Simulation summary

With r2SCAN meta-GGA, we obtain for YAlSi in No. 109 a crystallographic density Dx of 3.93 g/cm3, a formation energy ΔEcp relative to the most competing phases of -11 meV/atom, an E_coh of 4.80 eV per atom and an electronic density of states at the Fermi level N(EF) of 0.07 per eV per atom.
With r2SCAN meta-GGA, we obtain for GdOsB4 in No. 55 a crystallographic density Dx of 10.45 g/cm3, a formation energy ΔEcp relative to the most competing phases of -33 meV/atom, an E_coh of 6.75 eV per atom and an electronic density of states at the Fermi level N(EF) of 0.14 per eV per atom.
With r2SCAN meta-GGA, we obtain for Ce2Pt2In in No. 127 a crystallographic density Dx of 11.06 g/cm3, a formation energy ΔEcp relative to the most competing phases of 3 meV/atom, an E_coh of 5.46 eV per atom and an electronic density of states at the Fermi level N(EF) of 1.40 per eV per atom.
Calculations on Sc2AlSi2 in No. 127 with r2SCAN meta-GGA yield a crystallographic density Dx of 3.32 g/cm3, an E_coh of 4.94 eV per atom and an electronic density of states at the Fermi level N(EF) of 0.31 per eV per atom.
Calculations on LaThVN4 in No. 4 with r²SCAN+rVV10 yield a crystallographic density Dx of 7.22 g/cm3, a formation energy ΔEcp relative to the most competing phases of 49 meV/atom and an E_coh of 6.55 eV per atom.
With r²SCAN+rVV10, we obtain for TiO(IO3)2 in No. 36 a crystallographic density Dx of 4.66 g/cm3, a formation energy ΔEcp relative to the most competing phases of 7 meV/atom and an E_coh of 3.99 eV per atom.
Calculations on ThUF9 in No. 89 with r2SCAN meta-GGA yield a crystallographic density Dx of 7.70 g/cm3 and an E_coh of 5.77 eV per atom.
With r2SCAN meta-GGA, we obtain for NaSnF3 (sodium trifluorostannate) in No. 161 a crystallographic density Dx of 3.78 g/cm3 and an E_coh of 4.03 eV per atom.
Calculations on CaPtBi in No. 216 with r2SCAN meta-GGA yield a crystallographic density Dx of 9.58 g/cm3, a formation energy ΔEcp relative to the most competing phases of 30 meV/atom, an E_coh of 4.19 eV per atom and an electronic density of states at the Fermi level N(EF) of 0.64 per eV per atom.
With r2SCAN meta-GGA, we obtain for BaAc2PtO5 in No. 12 a crystallographic density Dx of 8.84 g/cm3, a formation energy ΔEcp relative to the most competing phases of 203 meV/atom and an E_coh of 5.86 eV per atom.
With r²SCAN+rVV10, we obtain for KPtAs in No. 198 a crystallographic density Dx of 6.97 g/cm3, a formation energy ΔEcp relative to the most competing phases of -57 meV/atom, an E_coh of 3.98 eV per atom and an electronic density of states at the Fermi level N(EF) of 0.19 per eV per atom.
With r²SCAN+U, we obtain for Li2FeCrO4 in P2/m a crystallographic density Dx of 4.32 g/cm3.
With DFT (PBEsol), we obtain for ordered AgBr0.25Cl0.75 in No. 221 a crystallographic density Dx of 6.140 g/cm3, a mean distance to the closest neighbouring atom of 2.754 Å, a unit-cell parameter a of 5.507 Å, a mean nearest-neighbour (NN) distance of chlorine for a coordination number of 6 of 2.754 Å and a mean nearest-neighbour (NN) distance of bromine for a coordination number of 6 of 2.754 Å.
With r2SCAN meta-GGA, we obtain for Mn2Th4As3N4 in No. 139 a crystallographic density Dx of 8.49 g/cm3, a formation energy ΔEcp relative to the most competing phases of 2 meV/atom, an E_coh of 6.00 eV per atom and an electronic density of states at the Fermi level N(EF) of 0.20 per eV per atom.
Calculations on CsPa3As4 in No. 166 with DFT (PBE) yield a crystallographic density Dx of 8.20 g/cm3, a formation energy ΔEcp relative to the most competing phases of 16 meV/atom, an E_coh of 5.09 eV per atom and an electronic density of states at the Fermi level N(EF) of 0.98 per eV per atom.
Calculations on ordered Sr0.5Ca0.5F2 in No. 166 with r2SCAN meta-GGA yield a crystallographic density Dx of 3.81 g/cm3, a formation energy ΔEcp relative to the most competing phases of 13 meV/atom and an E_coh of 5.46 eV per atom.